Calculated properties

Formula; Space group; Functional; Result
BaAuPb3; I4mm; hybrid DFT (HSE06); lowest optical phonon at the zone centre (negative if imaginary) 30.12 cm⁻¹
film of hexagonal WC(10-10) on kesterite Cu2ZnGeTe4(001); -; r2SCAN+rVV10; "shortest distance across 2.03 Å; interface dipole 0.29 eV"
LaY3Mg2; P4/mmm; DFT (r2SCAN); "field gradient Vzz (La) -5.53 ×10²¹ V/m²; field gradient's asymmetry (La) 0.00; quadrupole coupling size (La) 27.5 MHz; highest NQR line (La) 5.90 MHz; field gradient's asymmetry (Mg) 0.00"
MgScInS4; Imma; DFT (r2SCAN); "nearest neighbours (In–S) 2.46 Å; nearest neighbours (Mg–S) 2.57 Å; nearest neighbours (Sc–S) 2.57 Å"